DFT results

rhombohedral Ga7As5Sb2 in No. 160 / r²SCAN / unit cell volume (hexagonal axes) 1028 Å³ / number of formula units Z 3 / volume per atom 24.47 Å³
orthorhombic tin germanide SnGe7 in No. 25 / GFN1-xTB (tight binding) / unit cell volume 201.3 Å³ / number of formula units Z 1
trigonal SnTa2S4Se2 in No. 156 / r2SCAN+D3(BJ) / volume of the unit cell (9 atoms) 197.1 Å³ / volume per atom 21.90 Å³
orthorhombic Cu2Rb2SSe in No. 38 / HSE06 / cell volume 391.0 Å³ / number of formula units Z 2
Na5Ca3SbN in P4mm / r²SCAN / unit cell volume 1163 Å³ / number of formula units Z 4
K2BiIO6 in Fm-3m / HSE06 / unit-cell volume 584.5 Å³ / number of atoms in the cell 40 / volume per atom 14.61 Å³
orthorhombic stannic oxide in No. 20 / PBEsol / unit cell volume 537.8 Å³ / number of atoms in the cell 24 / volume per atom 22.41 Å³
orthorhombic palladium iridium germanide PdIrGe2 in No. 26 / SevenNet-l3i5 (machine-learned potential) / cell volume 131.1 Å³ / number of formula units Z 2
trigonal lead cadmium telluride PbCd2Te3 in No. 156 / PBEsol / unit cell volume (Z = 2) 452.7 Å³
monoclinic Bi4Sb2STe8 in No. 12 / r2SCAN+rVV10 / cell volume 998.2 Å³ / number of atoms in the cell 30 / volume per atom 33.27 Å³
hexagonal platinum molybdenum sulfide PtMoS4 in No. 187 / PBE+D3(BJ) / conventional cell volume (6 atoms) 107.7 Å³ / volume per atom 17.95 Å³
rhombohedral SnGe2Sb2Te6 in No. 160 / optB88-vdW / unit cell volume (hexagonal axes, 33 atoms) 1099 Å³
tetragonal intermetallic Au4Ag in No. 139 / r²SCAN / unit cell volume 174.8 Å³ / number of atoms in the cell 10
trigonal intermetallic RhCo3Ni2 in No. 156 / PBEsol / conventional cell volume (6 atoms) 66.62 Å³ / volume per atom 11.10 Å³
trigonal scandium gallium nitride ScGaN2 in No. 156 / PBEsol / unit cell volume 51.01 Å³ / number of atoms in the cell 4 / volume per atom 12.75 Å³
hexagonal strontium gold antimonide SrAuSb in No. 187 / r²SCAN / conventional cell volume 255.1 Å³ / number of formula units Z 3